First-principles data

Formula & Space group & System & Functional & Remark & Result \\
\hline
Al4RhRu2 & R-3m & - & r2SCAN & - & density of states within about 0.2 eV of the Fermi level 0.386 states/eV per atom; shear modulus (Hill average) 68.99 GPa; Young's modulus (Hill average) 182.7 GPa; elastic constant C11 292.4 GPa; elastic constant C12 124.3 GPa; elastic constant C13 107.4 GPa \\
Rh4HfMg3 & R-3m & - & r2SCAN & - & reflectance (450 nm) 49 %; reflectance (550 nm) 50 %; reflectance (633 nm) 59 %; reflectance (650 nm) 60 % \\
TaVMn & Cmcm & neutral V vacancy, V-rich & r2SCAN & ends as Mn on V's site beside a vacancy of Mn & formation energy 2.5 eV \\
AgCoIrO6 & P-31c & - & r2SCAN+U & - & electrons per atom (filled shells, O 2p) 4.8; band centre from the Fermi level (filled shells, O 2p) -3.79 eV \\